DFT results

Calculations on Cs3Mo2Cl9 (P6_3/mmc) with r²SCAN+U+rVV10 yield a unit-cell volume of 817.0 Å³ and a number of formula units Z of 2.

With PBE+U, we obtain for LiRh3Ni2O8 (Cm) a unit-cell volume of 308.8 Å³ and a number of atoms in the cell of 28.

Calculations on Mn2Hg2S3Te (Pmmm) with r2SCAN (remark: not the ground state) yield a unit cell volume (8 atoms) of 173.5 Å³ and a volume per atom of 21.68 Å³.

With PBE, we obtain for SnGe3HfSiAs8 (Pm) a conventional cell volume of 379.6 Å³, a number of formula units Z of 1 and a volume per atom of 27.11 Å³.

With PBE+U, we obtain for HfO2 (P42/nmc) a unit cell volume (Z = 2) of 68.27 Å³ and a volume per atom of 11.38 Å³.

Calculations on nickel monogermanide (NiGe) (P2_13) with r2SCAN yield a volume of the unit cell of 101.9 Å³ and a number of formula units Z of 4.

With r²SCAN+rVV10, we obtain for SrBi2O4 (P2_1/m) a cell volume (28 atoms) of 503.2 Å³ and a volume per atom of 17.97 Å³.

Calculations on Sr12AgPt3 (R-3) with r2SCAN yield a unit-cell volume (hexagonal axes, 48 atoms) of 2116 Å³.

Calculations on CaLa2IrO6 (P-1) with r2SCAN yield a unit-cell volume of 275.2 Å³ and a number of atoms in the cell of 20.

Calculations on seleninyl difluoride (SeOF2) (P2_1/m) with optB86b-vdW yield a unit cell volume of 125.4 Å³ and a number of formula units Z of 2.

With r2SCAN, we obtain for Ag2Te2S (C2/m) a volume of the conventional unit cell of 547.3 Å³, a number of formula units Z of 4 and a volume per atom of 27.37 Å³.

Calculations on Ti2TaAl3 (Cmmm) with r2SCAN yield a unit cell volume of 193.9 Å³ and a number of formula units Z of 2.

Calculations on V12NiAl3 (Pmmm) with r2SCAN yield a cell volume (Z = 1) of 213.4 Å³.

With HSE06, we obtain for LuGeS (P4/nmm) a volume of the conventional unit cell of 119.2 Å³ and a number of formula units Z of 2.

With AM05, we obtain for CuAg3Br4 (P-43m) a unit cell volume of 225.0 Å³, a number of atoms in the cell of 8 and a volume per atom of 28.12 Å³.

Calculations on MgHg4SSeTe3 (Cm) with HISS yield a unit-cell volume of 615.7 Å³ and a number of formula units Z of 2.

With r2SCAN, we obtain for BeAs2 (C2/c) a conventional cell volume of 906.7 Å³ and a number of formula units Z of 16.

Calculations on α-titanium with TM yield a cell volume of 34.28 Å³ and a number of atoms in the cell of 2.

Calculations on Li2Mo6Se3S3 (P-3) with r²SCAN+rVV10 yield a unit cell volume of 544.9 Å³ and a number of formula units Z of 2.

Calculations on Sr2SnN2 (Cmce) with r2SCAN yield a unit-cell volume of 807.2 Å³ and a number of atoms in the cell of 40.

Calculations on ScGaSe2Te (R3m) with PBE+D3(BJ) yield a unit cell volume (hexagonal axes, Z = 3) of 356.6 Å³.

With r²SCAN+D3(BJ)-ATM, we obtain for ZrPd7As2 (I4/mmm) a cell volume V of 326.9 Å³, a number of formula units Z of 2 and a volume per atom of 16.34 Å³.

Calculations on NaCl-type cerium monosulfide with B3LYP yield a unit cell volume (8 atoms) of 203.4 Å³ and a volume per atom of 25.43 Å³.

Calculations on SrPtSb (P-6m2) with TM yield a cell volume V (Z = 1) of 78.27 Å³ and a volume per atom of 26.09 Å³.

Calculations on PdIr2F9 (P321) with r2SCAN yield a unit-cell volume of 163.3 Å³ and a number of atoms in the cell of 12.

With PET-MAD-S 1.6+D3(BJ) (machine-learned potential), we obtain for ordered Hf0.5Zr0.5I4 (P2) a cell volume (10 atoms) of 401.2 Å³.

With PBEsol, we obtain for Hf2GeSiO8 (I-4m2) a unit cell volume of 268.6 Å³, a number of atoms in the cell of 24 and a volume per atom of 11.19 Å³.

Calculations on Ca2PtRhF8 (C2/m) with HSE06 yield a unit cell volume (24 atoms) of 355.0 Å³ and a volume per atom of 14.79 Å³.

With r²SCAN+rVV10, we obtain for Rb2NiCl6 (I4/mmm) a unit cell volume (Z = 2) of 443.5 Å³.

Calculations on BaIn4I6 (Cm) with r²SCAN+rVV10 yield a unit cell volume of 916.1 Å³ and a number of atoms in the cell of 22.

With r2SCAN, we obtain for BaNi2Sn (R-3m) a unit cell volume (hexagonal axes, Z = 3) of 278.8 Å³.

With PBEsol, we obtain for Ba2AlSnP (P2_1/m) a volume of the conventional unit cell of 337.0 Å³ and a number of formula units Z of 2.